- Pt(110)/InGaO3(11-20), fit 2: r2SCAN+rVV10 (remark: this method failed a lab check: work of separation) work of separation per unit area 1.85 J m⁻²
- Ca3Zn4Ga2 (space group #12): r2SCAN elastic stiffness C44 42.7 GPa, elastic stiffness C55 25.7 GPa, elastic stiffness C66 42.6 GPa, elastic stiffness C15 -16.7 GPa, elastic stiffness C25 0.5 GPa, elastic stiffness C35 -17.8 GPa
- In2GaSn (space group #225): r2SCAN CIELAB lightness 96, a* coordinate in CIELAB color space 0.00, colour coordinate b* 0.00, chroma (C*ab) 0.00
- Sc2PdAl (space group #123): r2SCAN ħω_p (intraband, unscreened) 3.97 eV, lowest bare plasma energy over all polarisations 3.58 eV, lowest plasmon frequency 13.42 eV, plasmonic quality factor −ε1/ε2 at 633 nm 0.09, percentage of solar radiation absorbed by an opaque slab 45 %, visible light transmittance of a 10 nm film 32 %
- Bi2In3O8 (space group C2/m): r2SCAN elastic stiffness C46 -8.4 GPa
- amorphous hafnium barium oxynitride (Ba/(Hf+Ba) = 0.12, N/(N+O) = 0.41): r2SCAN+rVV10 (remark: a learned potential made the glass; this method failed its lab check; its conductivities tend to be low) thermal conductivity at 300 K from Allen-Feldman theory 0.705 W/m-K, thermal diffusivity at 300 K 0.308 mm²/s
- YZrN2 (space group #166): r2SCAN+rVV10 mass per unit volume 6.61 g/cm^3, formation energy ΔEcp relative to the most competing phases -9 meV per atom, E_coh 7.03 eV/atom, total density of states (TDOS) at EF 0.23 per eV per atom
- Ba2LaCu2CoO7 (space group #47): r2SCAN+U VB1–VB2 splitting in the spin channel of the VBM 0.00 eV
- HfNb2N (space group #36): PBEsol near-Fermi-level density of states (DOS, window half-width ≈ 0.2 eV) 0.687 states/eV per atom
- Y2CuO4 (space group #64): HSE06 (remark: doubtful: it includes the strain energy of another functional's geometry) formation energy per atom -2.77 eV/atom
- HfS2 (space group R-3m): r2SCAN+D3(BJ) energy relative to the 1T phase 6.82 meV per atom
- r-boron nitride (space group #160), +3% [11-20] uniaxial strain: HSE06+BSE EB of the lowest-lying direct exciton 0.807 eV, photon energy of the first optically allowed exciton resonance 5.096 eV, n_BSE(589 nm) 2.221 [expt.: unstrained BN (cubic, F-43m): refractive index 2.12; unstrained BN (hexagonal, P63/mmc): exciton binding energy 130 meV]
- RbRa4O5 (space group #12): r2SCAN electron occupation of the 4p subshell per rubidium atom 6.0, occupied Rb 4p band centre relative to EF -10.44 eV, electron occupation of the 2p subshell per oxygen atom 5.3, occupied O 2p band centre relative to EF -1.04 eV
- C4H4CdN4O6 (space group #14): r2SCAN+rVV10 compression modulus 24 GPa
- Bi2CoRhO6 (space group P21/c): r2SCAN+U electron occupation of the 4d subshell per rhodium atom 7.1, occupied Rh 4d band centre relative to EF -3.05 eV, electron occupation of the 2p subshell per oxygen atom 5.0, occupied O 2p band centre relative to EF -3.80 eV
- Ag5As (space group #65): r2SCAN V/N 17.6 Å^3/atom
- HfPd7 (space group I4/mmm): r2SCAN worst-axis ρ0λ 18.9 ×10⁻¹⁶ Ω m²
- CaHfN2 (space group #122): DD-RSH-CAM calculated VBM–CBM gap 3.94 eV
- Pd7Ga3 (space group #12): r2SCAN highest phonon frequency ω_max 235 cm⁻¹, average phonon frequency ⟨ω⟩ 141 cm⁻¹, Debye temperature ΘD based on the mean phonon frequency ⟨ω⟩ 270 K, largest frequency gap in the phonon band structure 0 cm⁻¹, zero-point energy 26.1 meV per atom, heat capacity per unit mass at constant volume and 298 K 0.250 kJ/(kg K)
- Mg2PtO4 (space group #65): PBEsol aggregate shear-wave velocity VS 3.212 km s⁻¹, θD from the mean sound velocity 476.8 K
- NiCo3O8 (space group #12): r2SCAN+U TN 38 K, mean-field transition temperature TMF 84 K, ΘCW 14 K, spin-wave bandwidth 96 meV, spin-wave velocity vsw (maximum) 5.6 km s⁻¹, slowest magnon speed 2.5 km s⁻¹
- TaNb4Cd5 (space group #38): r2SCAN V/N 19.5 Å^3/atom
- MnAlO3 (space group P-1), at 600 K: r2SCAN+U phonon thermal conductivity in the a direction inside one 100 nm grain 6.7 W/m-K, lattice thermal conductivity along the b axis within a single 100 nm grain 6.4 W/m-K, phonon thermal conductivity in the c direction inside one 100 nm grain 7.2 W/m-K
- Sr3Fe2RuO9 (space group #123): r2SCAN+U electric field gradient (EFG) Vzz at iron nuclei -3.25 ×10²¹ V/m², electric field gradient asymmetry η at the iron nucleus 0.46, electric field gradient (EFG) Vzz at ruthenium nuclei -11.4 ×10²¹ V/m², electric field gradient asymmetry η at the ruthenium nucleus 0.06, magnitude of CQ(Ru) 127 MHz, highest-frequency Ru NQR line 38.0 MHz